{"compound": "Ga3AlAsP3", "space_group": "Pm", "method": "DFT-PBEsol", "cell volume [Å³]": 166.4, "number of formula units Z": 1}
{"compound": "GeAsSe", "space_group": "Pnna", "method": "PET-OMAD-S+D3(BJ) (machine-learned potential)", "cell volume [Å³]": 555.8, "number of formula units Z": 8, "volume per atom [Å³]": 23.16}
{"compound": "Sc5Ni3", "space_group": "P63/mcm", "method": "DFT-r2SCAN", "cell volume (Z = 2) [Å³]": 286.6}
{"compound": "ScCuSn", "space_group": "P63mc", "method": "DFT-PBEsol", "cell volume (Z = 2) [Å³]": 111.1}
{"compound": "SrGeF6", "space_group": "R-3m", "method": "DFT-HSE06", "cell volume (hexagonal axes) [Å³]": 305.5, "number of formula units Z": 3, "volume per atom [Å³]": 12.73}
{"compound": "V3N2", "space_group": "Pmn21", "method": "DFT-r2SCAN", "cell volume [Å³]": 97.10, "number of atoms in the cell": 10}
{"compound": "Ti3N4", "space_group": "Pnma", "method": "DFT-PBEsol", "cell volume [Å³]": 273.2, "number of formula units Z": 4, "volume per atom [Å³]": 9.757}
{"compound": "PbGe3Te4", "space_group": "R3m", "method": "DFT-r2SCAN", "cell volume (hexagonal axes) [Å³]": 746.6, "number of formula units Z": 3}